At the r²SCAN level, intermetallic LaAuZnGa2 (I-4m2, No. 119) shows a bulk modulus B0 of 91 GPa.
According to r2SCAN+rVV10, C14H18F2N6O6 (P-1, No. 2) has a 11 component of the elastic stiffness tensor in Voigt notation of 35.2 GPa, a 12 component of the elastic stiffness tensor in Voigt notation of 20.6 GPa, a 13 component of the elastic stiffness tensor in Voigt notation of 18.9 GPa, a 22 component of the elastic stiffness tensor in Voigt notation of 21.5 GPa, a 23 component of the elastic stiffness tensor in Voigt notation of 15.1 GPa and a 33 component of the elastic stiffness tensor in Voigt notation of 38.9 GPa.
At the PBEsol+DMFT at 600 K with a fixed double counting level, LaNi2P2 (lanthanum nickel phosphide) (I4/mmm, No. 139) shows a DMFT magnetic-ion character of the band-edge states (lesser of the two edge values, 0 if there is no gap or a broad band defines it) of 0.00 %.
At the r2SCAN+rVV10 level, C16H16ClNO2S2 (Pc, No. 7) shows an avg. Bader vol. (C) of 8.9 Å³, an avg. Bader vol. (H) of 6.3 Å³, an avg. Bader vol. (O) of 16.1 Å³, an avg. Bader vol. (N) of 10.5 Å³, an avg. Bader vol. (S) of 27.3 Å³ and an avg. Bader vol. (Cl) of 29.7 Å³.
According to a dielectric-dependent hybrid + spin-orbit coupling, β-AlGa0.75In0.25O3/β-AlGaO3, (010) orientation, at the in-plane lattice constant of β-Ga2O3 has a conduction band offset ΔEc (positive if lower in the first layer) of 0.453 eV, a theoretical Eg(first layer) of 5.733 eV and a theoretical Eg(second layer) of 6.116 eV.
According to r²SCAN, CaTm2S4 (calcium thulium sulfide) (Pnma, No. 62) (for T = 300 K) has a frequency below which phonons contribute 50% of κL of 42 1/cm and a frequency below which phonons contribute 90% of κL of 113 1/cm.
At the r2SCAN with HSE06 band edges level, a silicon-on-sulfur antisite defect (SiS) in monoclinic Cu2SiS3 (Cc, No. 9) (4a site at x = 0.39, y = 0.08, z = 0.14, growth conditions giving the lowest defect formation energy) (remark: further charges may be stable) shows a charge-state -2 formation energy (EF at the VB maximum) of 4.44 eV.
According to r2SCAN+U, MgMnGeO4 (Imma, No. 74) has an E_above_hull of 95 meV atom⁻¹ and a density ρ of 4.67 g/cc.
At the LDA level, PtCu3 (Pm-3m) (at 3 GPa) (remark: doubtful) shows an average band velocity magnitude at EF of 5.692 10⁵ m/s.
According to r²SCAN, intermetallic ZrNbPd (P4/nmm, No. 129) has a DOS at the Fermi level of 0.65 per eV per atom.
At the WC level, PdSe2 (palladium selenide) (P21/c, No. 14) (at a pressure of 3 GPa) shows a lowest optical phonon frequency at Γ (imaginary shown as negative) of 52.96 1/cm.
At the HSE level, C24H22CoN8O4S2 (P-1, No. 2) shows a theoretical minimum vertical gap between the valence and conduction bands of 3.10 eV.
At the r2SCAN+rVV10 level, CuGaTeSe (Cc, No. 9) shows a n(Cu 3d) per atom summed over filled states of 9.8, an occupied Cu 3d band center relative to the valence band maximum of -2.20 eV, a n(Ga 4s) per atom summed over filled states of 1.1, an occupied Ga 4s band center relative to the valence band maximum of -7.63 eV, a n(Ga 4p) per atom summed over filled states of 1.8 and a n(Te 5s) per atom summed over filled states of 1.7.
At the r²SCAN level, intermetallic HfPt5Al (P4/mmm, No. 123) shows a magnitude of the Al quadrupole coupling constant of 0.725 MHz and a highest nuclear quadrupole resonance frequency of aluminum of 0.218 MHz.
According to optB88-vdW, Pb substituting for In (site 2 of 4) in In4NAs3 (P21) (1 in 16) has a theoretical highest occupied to lowest unoccupied eigenvalue gap of 0.000 eV.
At the r²SCAN level, intermetallic ScMg2Au4Zn (R-3m, No. 166) shows an electric field gradient (EFG) Vzz at scandium nuclei of -0.83 ×10²¹ V/m², a (Vxx − Vyy)/Vzz at the Sc site of 0.00, a magnitude of the Sc quadrupole coupling constant of 4.44 MHz, a highest nuclear quadrupole resonance frequency of scandium of 0.951 MHz, an electric field gradient (EFG) Vzz at magnesium nuclei of 0.48 ×10²¹ V/m² and a (Vxx − Vyy)/Vzz at the Mg site of 0.00.